First-principles data

Within DFT-r2SCAN, Ca2Na [P-3m1] is found to have a unit cell volume of 125.5 Å³ and a number of atoms in the cell of 3.